* Mn₂NiO₆Ti (R-3, No. 148): r2SCAN+U unit-cell volume (hexagonal axes, Z = 6) 612.6 Å³, volume per atom 10.21 Å³
* OsRe₆Ru (P-6m2, No. 187): hybrid DFT (HSE06) unit-cell volume 114.1 Å³, number of atoms in the cell 8, volume per atom 14.26 Å³
* O₈SnTi₃ (P2, No. 3): r2SCAN+U volume of the unit cell (Z = 1) 128.0 Å³, volume per atom 10.67 Å³
* Cu₄Sc₃Sn₄ (P-43m, No. 215): DFT (PBE) volume of the unit cell 239.6 Å³, number of atoms in the cell 11
* CeTiB4 (P6/mmm): DFT (r2SCAN) unit cell volume (Z = 1) 61.98 Å³, volume per atom 10.33 Å³
* permingeatite (Cu₃SbSe₄): r2SCAN+rVV10 cell volume V (16 atoms) 356.6 Å³, volume per atom 22.29 Å³
* platinum (Pt): EAM (force field) unit-cell volume 60.24 Å³, number of atoms in the cell 4
* MgCdZn3Te5 (R3m): Hartree-Fock+SOC unit-cell volume (hexagonal axes) 1019 Å³, number of formula units Z 3
* GeHg₂Se₄ (I-4, No. 82): r2SCAN+rVV10 unit cell volume 369.7 Å³, number of formula units Z 2
* AcKSe₂ (R-3m, No. 166): DFT (r2SCAN) cell volume (hexagonal axes, 12 atoms) 416.2 Å³, volume per atom 34.68 Å³
* Cd₂MgTe₃ (Cc, No. 9): hybrid DFT (HSE06) cell volume 835.0 Å³, number of formula units Z 4, volume per atom 34.79 Å³
* As₃Cs₂Mg₄Na₂P (I4mm, No. 107): DFT (LDA) unit cell volume 641.4 Å³, number of formula units Z 2, volume per atom 26.73 Å³
* Ba₂NNb₂O₅ (P4/mmm, No. 123): DFT (r2SCAN) conventional cell volume 138.2 Å³, number of atoms in the cell 10, volume per atom 13.82 Å³
* C₃In₅ (P2₁/c, No. 14): DFT (r2SCAN) volume of the conventional unit cell (64 atoms) 1327 Å³, volume per atom 20.74 Å³
* sperrylite (platinum diarsenide): PET-OMat-S (machine-learned potential) volume of the unit cell (12 atoms) 222.8 Å³
* Sc4Rh7Ge6 (Im-3m): DFT (PBE) volume of the unit cell (34 atoms) 546.4 Å³
* In5AlN6 (P3m1): GFN1-xTB (tight binding) volume of the unit cell 198.6 Å³, number of atoms in the cell 12, volume per atom 16.55 Å³
* AgGaInLa (F-43m, No. 216): DFT (r2SCAN) cell volume 371.4 Å³, number of formula units Z 4
* InS₂Sc (R3m, No. 160): DFT (PBEsol) unit cell volume (hexagonal axes) 258.5 Å³, number of formula units Z 3
* Al₃MnSi₂Y₃ (P-62m, No. 189): MS2 unit cell volume (9 atoms) 171.5 Å³
* Ba₄O₁₅PtSm₄Zn₃ (P6₃mc, No. 186): DFT (r2SCAN) cell volume 793.3 Å³, number of formula units Z 2
* wurtz-stannite CdCu₂S₄Si: hybrid DFT (HSE06) cell volume V 311.8 Å³, number of atoms in the cell 16
* 1T-platinum disulfide (P-3m1, No. 164): revPBE+D3 unit cell volume (Z = 1) 49.17 Å³
* α-AsRh₂: MACE-MPA-0 (machine-learned potential) unit cell volume (12 atoms) 186.4 Å³
* MgN₂Zr (R-3m, No. 166): WC volume of the unit cell (hexagonal axes, Z = 3) 137.7 Å³
* Al₇Pt (C2/m, No. 12): DFT (r2SCAN) cell volume V 245.7 Å³, number of formula units Z 2
* AgGe₂Hf (P4/nmm, No. 129): DFT (r2SCAN) volume of the unit cell 141.9 Å³, number of atoms in the cell 8, volume per atom 17.74 Å³
* wurtzite indium phosphide: GFN1-xTB (tight binding) unit cell volume (Z = 2) 106.8 Å³
* Mn₃S₅Zr (C2/m, No. 12): r2SCAN+rVV10 cell volume (72 atoms) 1279 Å³, volume per atom 17.76 Å³
* MgCdCl4 (C2/m): MACE-MPA-0+D3(BJ) (machine-learned potential) volume of the conventional unit cell (12 atoms) 277.9 Å³
* Mg₃O₅Zr (C2/m, No. 12): r2SCAN+rVV10 cell volume (144 atoms) 1408 Å³, volume per atom 9.780 Å³
* GaLaZn (P6₃/mmc, No. 194): DFT (r2SCAN) cell volume (6 atoms) 140.8 Å³